Calculated properties

With DFT (r2SCAN), we obtain for alpha-copper(II) orthovanadate in P-1 (at 300 K) a frequency at 50% cumulative lattice thermal conductivity for 100 nm grains of 97 cm^-1 and a frequency at 90% cumulative lattice thermal conductivity for 100 nm grains of 260 cm^-1.

With DFT (r2SCAN), we obtain for Tb3Au3Sb4 in I-43d (at 300 K) a frequency at 50% cumulative lattice thermal conductivity for 100 nm grains of 32 cm^-1 and a frequency at 90% cumulative lattice thermal conductivity for 100 nm grains of 88 cm^-1.

With r2SCAN+U, we obtain for strontium manganese pyrophosphate in P2_1/c (at 300 K) a frequency at 50% cumulative lattice thermal conductivity for 100 nm grains of 59 cm^-1 and a frequency at 90% cumulative lattice thermal conductivity for 100 nm grains of 152 cm^-1.

With DFT (r2SCAN), we obtain for Ca2CuZn2P3 in P63/mmc (at 300 K) a frequency at 50% cumulative lattice thermal conductivity for 100 nm grains of 83 cm^-1 and a frequency at 90% cumulative lattice thermal conductivity for 100 nm grains of 149 cm^-1.

Calculations on Cs2NaVCl6 in Fm-3m (at 300 K) with r2SCAN+U+rVV10 yield a frequency at 50% cumulative lattice thermal conductivity for 100 nm grains of 41 cm^-1 and a frequency at 90% cumulative lattice thermal conductivity for 100 nm grains of 194 cm^-1.

Calculations on NaCaLaH6 in P3 (at 300 K) with DFT (r2SCAN) yield a frequency at 50% cumulative lattice thermal conductivity for 100 nm grains of 89 cm^-1 and a frequency at 90% cumulative lattice thermal conductivity for 100 nm grains of 188 cm^-1.

With DFT (r2SCAN), we obtain for ZnPtTeO6 in P4_2nm (at 600 K) a frequency at 50% cumulative lattice thermal conductivity for 100 nm grains of 94 cm^-1 and a frequency at 90% cumulative lattice thermal conductivity for 100 nm grains of 214 cm^-1.

Calculations on sodium perrhenate in I4_1/a (at 300 K) with DFT (r2SCAN) yield a frequency at 50% cumulative lattice thermal conductivity for 100 nm grains of 47 cm^-1.

With r2SCAN+rVV10, we obtain for TlHoTe2 in R-3m (at 300 K) a frequency at 50% cumulative lattice thermal conductivity for 100 nm grains of 33 cm^-1 and a frequency at 90% cumulative lattice thermal conductivity for 100 nm grains of 114 cm^-1.

Calculations on MnGeS3 in P2_1/c (at 300 K) with r2SCAN+rVV10 yield a frequency at 50% cumulative lattice thermal conductivity for 100 nm grains of 45 cm^-1 and a frequency at 90% cumulative lattice thermal conductivity for 100 nm grains of 164 cm^-1.

Calculations on Al4C2SeS in I-4 (at 600 K) with DFT (r2SCAN) yield a frequency at 50% cumulative lattice thermal conductivity for 100 nm grains of 116 cm^-1 and a frequency at 90% cumulative lattice thermal conductivity for 100 nm grains of 264 cm^-1.

With r2SCAN+rVV10, we obtain for AgFe2GaTe4 in I-42m (at 300 K) a frequency at 50% cumulative lattice thermal conductivity for 100 nm grains of 38 cm^-1 and a frequency at 90% cumulative lattice thermal conductivity for 100 nm grains of 98 cm^-1.

Calculations on sodium niobium oxide in Pna2_1 (at 300 K) with DFT (r2SCAN) yield a frequency at 50% cumulative lattice thermal conductivity for 100 nm grains of 97 cm^-1 and a frequency at 90% cumulative lattice thermal conductivity for 100 nm grains of 359 cm^-1.

With DFT (r2SCAN), we obtain for indium tantalate in Pnc2 (at 300 K) a frequency at 50% cumulative lattice thermal conductivity for 100 nm grains of 85 cm^-1 and a frequency at 90% cumulative lattice thermal conductivity for 100 nm grains of 235 cm^-1.

With DFT (r2SCAN), we obtain for SnW2O8 in P2/c (at 300 K) a frequency at 50% cumulative lattice thermal conductivity for 100 nm grains of 68 cm^-1 and a frequency at 90% cumulative lattice thermal conductivity for 100 nm grains of 229 cm^-1.

With r2SCAN+U, we obtain for lithium iron(III) phosphate in R-3 (at 600 K) a frequency at 50% cumulative lattice thermal conductivity for 100 nm grains of 69 cm^-1 and a frequency at 90% cumulative lattice thermal conductivity for 100 nm grains of 218 cm^-1.

Calculations on BaNdInO4 in P2_1/c (at 300 K) with DFT (r2SCAN) yield a frequency at 50% cumulative lattice thermal conductivity for 100 nm grains of 47 cm^-1 and a frequency at 90% cumulative lattice thermal conductivity for 100 nm grains of 278 cm^-1.

With DFT (r2SCAN), we obtain for Zr2FePdSb2 in I-42d (at 300 K) a frequency at 50% cumulative lattice thermal conductivity for 100 nm grains of 84 cm^-1 and a frequency at 90% cumulative lattice thermal conductivity for 100 nm grains of 172 cm^-1.

With r2SCAN+rVV10, we obtain for Ca3In2As4 in Pnnm (at 600 K) a frequency at 50% cumulative lattice thermal conductivity for 100 nm grains of 49 cm^-1 and a frequency at 90% cumulative lattice thermal conductivity for 100 nm grains of 170 cm^-1.

With r2SCAN+rVV10, we obtain for IrTe6I3 in R-3c (at 300 K) a frequency at 50% cumulative lattice thermal conductivity for 100 nm grains of 40 cm^-1 and a frequency at 90% cumulative lattice thermal conductivity for 100 nm grains of 105 cm^-1.

With r2SCAN+U, we obtain for Sr3Mn2O6 in R-3c (at 300 K) a frequency at 50% cumulative lattice thermal conductivity for 100 nm grains of 88 cm^-1 and a frequency at 90% cumulative lattice thermal conductivity for 100 nm grains of 245 cm^-1.

Calculations on alpha-lanthanum disulfide in P2_1/c (at 300 K) with DFT (r2SCAN) yield a frequency at 50% cumulative lattice thermal conductivity for 100 nm grains of 70 cm^-1 and a frequency at 90% cumulative lattice thermal conductivity for 100 nm grains of 147 cm^-1.

Calculations on fluorite-type radium fluoride (at 300 K) with DFT (r2SCAN) yield a frequency at 50% cumulative lattice thermal conductivity for 100 nm grains of 59 cm^-1 and a frequency at 90% cumulative lattice thermal conductivity for 100 nm grains of 105 cm^-1.

With DFT (r2SCAN), we obtain for cristobalite-type boron arsenate (at 300 K) a frequency at 50% cumulative lattice thermal conductivity for 100 nm grains of 123 cm^-1 and a frequency at 90% cumulative lattice thermal conductivity for 100 nm grains of 225 cm^-1.

Calculations on Sc3AsTe3 in P6_3/m (at 300 K) with r2SCAN+rVV10 yield a frequency at 50% cumulative lattice thermal conductivity for 100 nm grains of 51 cm^-1 and a frequency at 90% cumulative lattice thermal conductivity for 100 nm grains of 142 cm^-1.

With r2SCAN+U, we obtain for Ba2LaFeO6 in Fm-3m (at 300 K) a frequency at 50% cumulative lattice thermal conductivity for 100 nm grains of 114 cm^-1 and a frequency at 90% cumulative lattice thermal conductivity for 100 nm grains of 373 cm^-1.

With DFT (r2SCAN), we obtain for beta-tungsten monoboride (at 300 K) a frequency at 50% cumulative lattice thermal conductivity for 100 nm grains of 121 cm^-1 and a frequency at 90% cumulative lattice thermal conductivity for 100 nm grains of 176 cm^-1.

Calculations on BaZr3O4F6 in Fm-3m (at 300 K) with DFT (r2SCAN) yield a frequency at 50% cumulative lattice thermal conductivity for 100 nm grains of 69 cm^-1 and a frequency at 90% cumulative lattice thermal conductivity for 100 nm grains of 242 cm^-1.

With r2SCAN+rVV10, we obtain for CsTmCdTe3 in Cmcm (at 300 K) a frequency at 50% cumulative lattice thermal conductivity for 100 nm grains of 34 cm^-1 and a frequency at 90% cumulative lattice thermal conductivity for 100 nm grains of 88 cm^-1.

With r2SCAN+U, we obtain for rutile-type manganese difluoride (at 300 K) a frequency at 50% cumulative lattice thermal conductivity for 100 nm grains of 96 cm^-1 and a frequency at 90% cumulative lattice thermal conductivity for 100 nm grains of 226 cm^-1.

Calculations on BaSr3Ge2 in Pmc2_1 (at 600 K) with DFT (r2SCAN) yield a frequency at 50% cumulative lattice thermal conductivity for 100 nm grains of 36 cm^-1 and a frequency at 90% cumulative lattice thermal conductivity for 100 nm grains of 110 cm^-1.

With DFT (r2SCAN), we obtain for Hf2FePtBi2 in I-42d (at 300 K) a frequency at 50% cumulative lattice thermal conductivity for 100 nm grains of 60 cm^-1 and a frequency at 90% cumulative lattice thermal conductivity for 100 nm grains of 123 cm^-1.